r2SCAN meta-GGA run on CaLaPdAu(100) surface (Amm2), terminated by a half layer of CaPd, with LaAu beneath finished: outward relaxation of surface Ca atoms relative to the slab center = -0.11 angstrom, outward relaxation of surface Pd atoms relative to the slab center = -0.30 angstrom
r2SCAN meta-GGA run on SrPdGe2Si (I4mm), (100) surface, ending in SrPdGe2Si over SrPdGe2Si finished: outward relaxation of surface Sr atoms relative to the slab center = -0.05 angstrom, outward relaxation of surface Pd atoms relative to the slab center = -0.18 angstrom, outward relaxation of surface Si atoms relative to the slab center = -0.11 angstrom
r2SCAN meta-GGA run on EuPd2Si2 (I4/mmm), (103) surface, ending in Pd over Si finished: outward relaxation of surface Pd atoms relative to the slab center = -0.27 angstrom
r2SCAN meta-GGA run on KAu(SO4)2 (C2/c), (110) surface, ending in K over 2 O finished: outward relaxation of surface K atoms relative to the slab center = -0.38 angstrom